DFT results

r2SCAN predicts that Au<sub>2</sub>(Se<sub>2</sub>O<sub>5</sub>)(SeO<sub>3</sub>)<sub>2</sub> (space group C2/c, No. 15) has an incompressibility of 27 GPa. LDA+U gives RuP4 (space group C2221) an incompressibility of 170 GPa. PET-MAD-S 1.6 (machine-learned potential) gives MgHg<sub>4</sub>Se<sub>5</sub> (space group R3m, No. 160) an incompressibility of 46 GPa. PBEsol predicts that Pb<sub>3</sub>SnTe<sub>4</sub> (space group Cmmm, No. 65) has an incompressibility of 45 GPa. r2SCAN+rVV10 predicts that Pd<sub>2</sub>Te<sub>3</sub> (space group R-3c, No. 167) has an incompressibility of 84 GPa. PET-OMat-S (machine-learned potential) predicts that Ti<sub>2</sub>Ga<sub>5</sub> (space group P4/mbm, No. 127) has an incompressibility of 85 GPa. r2SCAN predicts that MgZr2Rh (space group P4mm) has an incompressibility of 97 GPa. r2SCAN predicts that MnRuRh<sub>6</sub> (space group P4/mmm, No. 123) has an incompressibility of 255 GPa. r2SCAN predicts that Ru9Be3O4 (space group P3m1) has an incompressibility of 290 GPa. MACE-MPA-0 (machine-learned potential) predicts that WVRh<sub>6</sub> (space group P-6m2, No. 187) has an incompressibility of 293 GPa. r2SCAN+rVV10 gives C3H9AlCl2OSi (space group P21/c) an incompressibility of 8 GPa. PBEsol predicts that Sr<sub>2</sub>AlNbO<sub>6</sub> (space group I4/m, No. 87) has an incompressibility of 178 GPa. r2SCAN gives SrRh6Sn6 (space group Immm) an incompressibility of 142 GPa. r2SCAN+rVV10 predicts that V<sub>2</sub>F<sub>9</sub> (space group P2<sub>1</sub>/c, No. 14) has an incompressibility of 20 GPa. r2SCAN predicts that Au<sub>2</sub>InAlTe<sub>4</sub> (space group I-4, No. 82) has an incompressibility of 52 GPa. r2SCAN gives orthorhombic ZnCu<sub>2</sub>GeS<sub>4</sub> an incompressibility of 82 GPa.